DFT-r2SCAN gives V₂Rh₅Ga (space group Pbam) a magnetization M of 0.0 Bohr magnetons per atom.

DFT-r2SCAN gives HoRh₄Si₂ (space group Pnma) (remark: 4f moments left out) a magnetization M of 0.0 Bohr magnetons per atom.

DFT-r2SCAN gives TiTa₅Re₁₀N₂₄ (space group C2/m) (remark: the magnetic order is undecided) a magnetization M of 0.0 Bohr magnetons per atom.

DFT-r2SCAN gives Mn₃Zn₁₁ (space group Cmmm) a magnetization M of 0.0 Bohr magnetons per atom.

rev-vdW-DF2 predicts that Sn₃I₄Cl₂ (space group Pnma) has a magnetization M of 0.0 Bohr magnetons per atom.

OFR2 gives MnWV4 (space group F-43m) a magnetization M of 0.3 Bohr magnetons per atom.

MVS predicts that ferberite (FeWO4) (space group P2/c) (+1.5% biaxial strain in the (001) plane) has a magnetization M of 0.7 Bohr magnetons per atom.

DFT-r2SCAN gives VMnB4 (space group P6/mmm) a magnetization M of 0.4 Bohr magnetons per atom.